Calculated properties

- SnO2 (P6222): PET-OMAD-S (machine-learned potential) unit cell volume (Z = 3) 202.6 Å³
- Y2ScSi6 (P6/mmm): PET-OMAD-S (machine-learned potential) unit cell volume 161.3 Å³, number of formula units Z 1
- ZrSnBr₆ (P312): r2SCAN+rVV10 unit cell volume 269.4 Å³, number of atoms in the cell 8, volume per atom 33.67 Å³
- HfGeTe₄ (P2₁/m): rev-vdW-DF2 unit cell volume 787.9 Å³, number of formula units Z 4
- Na₂ZnSn₂S₆ (Fdd2): SCAN unit cell volume (Z = 8) 2255 Å³
- K₂Hg₃Pb₂S₈ (C2): PBEsol unit cell volume 850.6 Å³, number of formula units Z 2
- ScHg3C (Pm-3m): LDA unit cell volume (5 atoms) 96.31 Å³
- GaAl₃B₂P₆ (P3m1): r2SCAN unit cell volume 210.2 Å³, number of formula units Z 1
- ScTiAg4 (P4/mmm): r2SCAN unit cell volume 106.3 Å³, number of atoms in the cell 6
- Ca₂Cu₂SiGe (P-6m2): PBEsol+U unit cell volume 117.6 Å³, number of atoms in the cell 6
- Pt3C (P6322): LDA unit cell volume (8 atoms) 103.6 Å³
- Ca₄CdSe₅ (R3m): r2SCAN unit cell volume (hexagonal axes) 1017 Å³, number of atoms in the cell 30
- dicalcium aluminate (Ima2): rigid-ion Morse (force field) unit cell volume 404.0 Å³, number of atoms in the cell 36
- LuIrO4 (C2/m): r2SCAN unit cell volume 859.7 Å³, number of formula units Z 12, volume per atom 11.94 Å³
- YWB₄ (P6/mmm): MS1 unit cell volume 60.00 Å³, number of atoms in the cell 6, volume per atom 10.00 Å³
- Pb₄Te₃Se (Pm-3m): PBE unit cell volume 273.7 Å³, number of formula units Z 1
- chalcopyrite LiGaTe2 (I-42d): r2SCAN unit cell volume (Z = 4) 480.6 Å³, volume per atom 30.04 Å³
- NbIn₃ (Fmmm): PET-OMat-S (machine-learned potential) unit cell volume 342.9 Å³, number of atoms in the cell 16
- LaAg₅ (F-43m): PET-OMAD-S (machine-learned potential) unit cell volume 477.6 Å³, number of atoms in the cell 24
- Pt₃O₈ (R-3): HISS unit cell volume (hexagonal axes, Z = 3) 336.5 Å³
- La2Sc2O5 (Imma): r2SCAN unit cell volume (Z = 4) 523.8 Å³, volume per atom 14.55 Å³
- TiAgAl₅ (P4/mmm): mBEEF unit cell volume 117.1 Å³, number of formula units Z 1
- Fe5Sn (P4/mmm): MS1 unit cell volume (6 atoms) 78.13 Å³
- LaIr₃Si₂ (P6/mmm): revTPSS unit cell volume 99.43 Å³, number of formula units Z 1
- zinc-blende cadmium selenide: r2SCAN unit cell volume 230.2 Å³, number of atoms in the cell 8
- HfTi₂Al₄ (I4/mmm): MS0 unit cell volume 238.1 Å³, number of formula units Z 2, volume per atom 17.01 Å³
- copper scandium oxide (C2/m): rigid-ion Morse (force field) unit cell volume 101.8 Å³, number of atoms in the cell 8
- PdGeTe (Pmn2₁): optPBE-vdW unit cell volume 136.5 Å³, number of formula units Z 2
- osmium digermanide (C2/m): PBE0 unit cell volume 185.8 Å³, number of formula units Z 4, volume per atom 15.48 Å³
- stannite Cu₂HgGeS₄ (I-42m): PBE unit cell volume 328.6 Å³, number of atoms in the cell 16, volume per atom 20.54 Å³
- CsLiBrCl (Cmcm): r2SCAN+rVV10 unit cell volume 493.8 Å³, number of formula units Z 4, volume per atom 30.86 Å³
- TaNbW₂O₈ (Pm): PET-OMAD-S (machine-learned potential) unit cell volume (12 atoms) 135.8 Å³